First-principles data

Task: estimate the r²SCAN+U result for AcCrMoO6 (space group P312).
Answer: cell volume V (Z = 1) 123.7 Å³